DFT results

crystal  symmetry  functional  result
SnCaCl6  P312  PBEsol  volume of the unit cell 207.3 Å³; number of atoms in the cell 8
LiH  R3m  HSE06  cell volume (hexagonal axes) 97.14 Å³; number of atoms in the cell 12; volume per atom 8.095 Å³